Calculated properties

Crystal & Symmetry & Method & Shear modulus of elasticity [GPa] & Young's modulus [GPa] & Poisson's ratio & Crystallographic density D$_x$ [g/cm3] & Bulk modulus −V(∂P/∂V) [GPa] & Ranganathan–Ostoja-Starzewski anisotropy index & measured \\
\hline
Al$_{10}$Si$_2$O$_{19}$ & Pm, #6 & DFT (r2SCAN) & 69.4 & 176 & 0.27 & 3.02 & 115 & 1.1 & Al5SiO9.5 (alloy, mullite, Pbam): density = 3.11 g/cm³ (single crystal, 298 K), bulk modulus = 171 GPa (single crystal, 298 K, derived from single-crystal elastic constants, Brillouin spectroscopy) \\